formula  space group  case  method  remark  result
Cl1 H1 S1 Zr1  #160  neutral chlorine-on-sulfur antisite defect (Cl_S), 28-atom supercell, referenced to the pure elements  LDA  doubtful: it includes the strain energy of another functional's geometry  formation energy 0.55 eV
beta-GeS<sub>2</sub>  -  Sm incorporated on the Ge sublattice, Wyckoff position 4e at (0.17, 0.69, 0.78)  r2SCAN+rVV10 with HSE06 band edges  4f levels left out  transition level below conduction band (+3/+1) 2.73 eV; transition level above valence band (0/-1) 1.22 eV; transition level below conduction band (0/-1) 2.25 eV
Pd3AuBi  P21/m  -  r2SCAN  -  field gradient Vzz (Bi) 19.7 ×10²¹ V/m²; field gradient's asymmetry (Bi) 0.47; quadrupole coupling size (Bi) 201 MHz; highest NQR line (Bi) 32.9 MHz
Ag3 Au2 Y3  #189  -  r2SCAN+SOC  doubtful: it includes the strain energy of another functional's geometry  formation energy -0.61 eV per atom
TiPdPtZn  I-4m2  -  r2SCAN  -  permittivity at 633 nm (ε1) 8.3; permittivity at 633 nm (ε2) 26
In2 N2 Ti3 Zr1  #156  temperature: 300, mass of: Zr, mass: 47.9  Boltzmann equation in r2SCAN, with Zr's mass set to 47.9  without scattering by electrons; metallic, and in good metals electrons carry most of the heat; the lattice part leaves out scattering by electrons, so may be too high  mean lattice thermal conductivity at 300 K by the Boltzmann equation in r2SCAN, with one element's mass changed 15.91 W/(m K); lattice thermal conductivity in its best direction at 300 K by the Boltzmann equation in r2SCAN, with one element's mass changed 19.95 W/(m K); lattice thermal conductivity in its worst direction at 300 K by the Boltzmann equation in r2SCAN, with one element's mass changed 7.82 W/(m K); ratio of the best direction's lattice thermal conductivity to the worst's at 300 K by the Boltzmann equation in r2SCAN, with one element's mass changed 2.55; mean lattice thermal conductivity with one isotope of each element at 300 K by the Boltzmann equation in r2SCAN, with one element's mass changed 16.30 W/(m K); lattice thermal conductivity along a at 300 K by the Boltzmann equation in r2SCAN, with one element's mass changed 19.95 W/(m K)
MnPdP  Pmmn  spins up-up-down-down  LDA+SOC  -  largest spin moment on one atom 1.314 μB; largest orbital moment on one atom, in size 0.010 μB
Cr2 Na2 S6 U1  #12  -  HSE06  -  calculated least direct gap 1.78 eV
Ba3Te2O9  P63/mmc  at 300 K  r2SCAN  -  lattice thermal conductivity within one 100 nm grain (a) 1.7 W/(m K); lattice thermal conductivity within one 100 nm grain (b) 1.7 W/(m K); lattice thermal conductivity within one 100 nm grain (c) 1.9 W/(m K)
C1 Fe1 In1 Sc2  #123  -  r2SCAN  -  bulk modulus 111 GPa
C₅H₈N₄O₃  #4  -  r2SCAN+rVV10  -  energy above hull 312 meV/atom; cohesive energy 4.51 eV/atom; density 1.61 g/cm³
Mg2Co3MnS8  R-3m  -  r2SCAN + spin-orbit coupling  -  spin magnetisation 0.19 T